Computed values

According to PBEsol + spin-orbit coupling, Zr₂Sb in I4/mmm has a phonon cutoff energy of 32 meV.
At the r2SCAN meta-GGA level, CaPtSi₃ in I4mm shows a phonon cutoff energy of 52 meV.